First-principles data

La$_{3}$B$_{2}$C$_{2}$N$_{2}$ (space group C2/m, no. 12); r²SCAN; volume of the conventional unit cell (Z = 2): 286.2 Å³
SnNi2SeS2 (space group C2/m); r²SCAN; volume of the conventional unit cell: 428.8 Å³; number of atoms in the cell: 24; volume per atom: 17.87 Å³
NaBaBi (space group P-62m, no. 189); HSEsol; volume of the conventional unit cell (9 atoms): 322.8 Å³; volume per atom: 35.87 Å³
KNa$_{2}$Mg$_{2}$H$_{7}$ (space group I4/mmm, no. 139); r²SCAN+rVV10; volume of the conventional unit cell (24 atoms): 297.8 Å³; volume per atom: 12.41 Å³
CuNi$_{2}$Co$_{3}$ (space group P4/mmm, no. 123); MACE-MPA-0 (machine-learned potential); volume of the conventional unit cell (6 atoms): 66.72 Å³
KMgCuSe$_{2}$ (space group P2/c, no. 13); r²SCAN+SOC; volume of the conventional unit cell: 263.9 Å³; number of atoms in the cell: 10; volume per atom: 26.39 Å³
MoGe3P5 (space group P21/m); r²SCAN+rVV10; volume of the conventional unit cell (Z = 4): 717.8 Å³
zirconium monosilicide (space group Cmmm, no. 65); PBE; volume of the conventional unit cell: 73.17 Å³; number of formula units Z: 2; volume per atom: 18.29 Å³
SrNi$_{4}$Ga$_{8}$ (space group I4/mmm, no. 139); r²SCAN; volume of the conventional unit cell (Z = 2): 380.6 Å³; volume per atom: 14.64 Å³
Zn$_{7}$S$_{4}$Se$_{3}$ (space group R3m, no. 160); PBE; volume of the conventional unit cell (hexagonal axes): 913.7 Å³; number of formula units Z: 3
PdAl$_{2}$Se$_{4}$ (space group I-42m, no. 121); AM05; volume of the conventional unit cell: 327.0 Å³; number of atoms in the cell: 14
CuAgAl2C2O2Cl8 (space group P1); LDA; volume of the conventional unit cell (16 atoms): 346.9 Å³
HfNb$_{3}$B$_{8}$ (space group P6/mmm, no. 191); PBE; volume of the conventional unit cell (Z = 1): 113.3 Å³; volume per atom: 9.441 Å³
HfZrO4 (space group P4/nbm); RPBE; volume of the conventional unit cell: 138.5 Å³; number of atoms in the cell: 12
InScN2 (space group I-42d); PET-OMAD-S (machine-learned potential); volume of the conventional unit cell: 237.3 Å³; number of formula units Z: 4
GdY$_{2}$Cu$_{3}$In$_{3}$ (space group Amm2, no. 38); r²SCAN; volume of the conventional unit cell (18 atoms): 379.1 Å³; volume per atom: 21.06 Å³
CsAuSe$_{2}$ (space group P4/mbm, no. 127); r²SCAN+rVV10; volume of the conventional unit cell: 252.6 Å³; number of formula units Z: 2
MgZn$_{3}$Se$_{4}$ (space group Pm, no. 6); HSE06; volume of the conventional unit cell: 191.8 Å³; number of atoms in the cell: 8
Ba2ZnTeO6 (space group Fm-3m); r²SCAN+rVV10; volume of the conventional unit cell: 534.4 Å³; number of formula units Z: 4
K$_{3}$NaCr$_{2}$Br$_{9}$ (space group P-3m1, no. 164); r²SCAN+U+rVV10; volume of the conventional unit cell (15 atoms): 439.8 Å³
Sr$_{5}$(AsO$_{4}$)$_{3}$Cl (space group P6$_{3}$/m, no. 176); r²SCAN; volume of the conventional unit cell (Z = 2): 658.6 Å³; volume per atom: 15.68 Å³
In$_{4}$TeSe$_{2}$S (space group Pm, no. 6); PBEsol+D3(BJ); volume of the conventional unit cell: 232.6 Å³; number of formula units Z: 1
Bi2In2CoAg (space group F222); r²SCAN; volume of the conventional unit cell: 555.1 Å³; number of formula units Z: 4
CrTiWN$_{3}$ (space group P3m1, no. 156); optB88-vdW; volume of the conventional unit cell (6 atoms): 56.88 Å³